First-principles data

Pt2Cu5Ge (#55) / DFT (r2SCAN) / density of states at the Fermi energy: 0.36 per eV per atom
Ba2TiTaO6 (#71) / r²SCAN+U / hole mass parallel to the c-axis: 2.2 m_0 / effective hole mass parallel to b: 3.9 m_0 / hole mass along the a-axis: 5.2 m_0